DFT results

With DFT-r2SCAN, we obtain for Mn3Co4Ge [P4/mmm, no. 123] a unit cell volume of 92.74 Å³ and a number of formula units Z of 1.
With DFT-PBEsol, we obtain for Ta3B2S [P6_3/mmc, no. 194] a unit cell volume (Z = 2) of 156.8 Å³.
Calculations on NiCoTe2 [Ibam, no. 72] with r²SCAN+rVV10 yield a conventional cell volume of 343.7 Å³, a number of atoms in the cell of 16 and a volume per atom of 21.48 Å³.
With DFT-r2SCAN, we obtain for Sr4CdHgP2As2 [Pm, no. 6] a unit cell volume of 299.1 Å³ and a number of atoms in the cell of 10.
With DFT-r2SCAN, we obtain for Zr2FeSi2 [P4/mbm, no. 127] a conventional cell volume of 159.2 Å³, a number of atoms in the cell of 10 and a volume per atom of 15.92 Å³.
Calculations on ordered ZnGa1.5Al3.5 [P2/m, no. 10] with DFT-r2SCAN yield a unit-cell volume of 199.3 Å³ and a number of atoms in the cell of 12.
With DFT-r2SCAN, we obtain for LaPt2Al5 [Immm, no. 71] a unit cell volume of 298.9 Å³ and a number of formula units Z of 2.
With HSE06+D3(BJ), we obtain for VSnSe2Te2 [P2/m] (remark: not the ground state; doubtful) a cell volume of 148.1 Å³ and a number of formula units Z of 1.